First-principles data

| compound | symmetry | system | functional | remark | result |
|---|---|---|---|---|---|
| B4PAs2Sb | R3m | +1% biaxial strain in the (11-20) plane, other dimensions held | PBEsol | - | lowest optical phonon at the zone centre (negative if imaginary) 89.64 cm⁻¹ |
| Ti₄La₃SrO₁₂ | P1 | - | r2SCAN+U | - | elastic constant (C11) 235 GPa; elastic constant (C12) 134 GPa; elastic constant (C13) 99.8 GPa; elastic constant (C22) 291 GPa; elastic constant (C23) 126 GPa; elastic constant (C33) 278 GPa |
| ZnMgLa | Pmma | - | r2SCAN | - | bulk modulus 41 GPa |
| amorphous Sn71Al15In14 oxide | - | - | r2SCAN+rVV10 | a learned potential made the glass | density 6.277 g/cm³; Young's modulus 134.325 GPa; mean coordination of the cations 5.742; mean bond length 2.053 Å; formation energy -1.932 eV/atom |